DFT results

- trigonal B₉Bi₂S₉ in P3̄m1: r2SCAN+rVV10 volume of the unit cell 1376 Å³, number of atoms in the cell 80
- tetragonal iridium in P4₂/mnm: r²SCAN unit cell volume (4 atoms) 57.72 Å³
- trigonal AcCoO₆Ru in P312: PBEsol unit cell volume 115.6 Å³, number of formula units Z 1
- rhombohedral germanium carbide in R3̄m: PBE volume of the conventional unit cell (hexagonal axes) 153.6 Å³, number of formula units Z 6